Computed values

Sc2O2Se [Immm]; MS-PBEl; unit cell volume 170.8 Å³; number of formula units Z 2; volume per atom 17.08 Å³
Ti3Ta [Pmmn]; DFT (PBEsol); cell volume (8 atoms) 135.2 Å³
lanthanum ditelluride [C2/m, #12]; r2SCAN meta-GGA; unit cell volume (12 atoms) 456.1 Å³
Ba2ZrTiO6 [Fm-3m, #225]; DFT (PBEsol); unit-cell volume 539.8 Å³; number of formula units Z 4